Simulation summary

Within r2SCAN meta-GGA, ZnHgAgHo (F4̄3m) is found to have a calculated density of 11.20 g/cm³ and a total density of states (TDOS) at EF of 0.343 per eV per atom.
OsRuTa (Pnma) was studied in DFT (PBE), where its atomic volume equals 15.4 Å3/atom.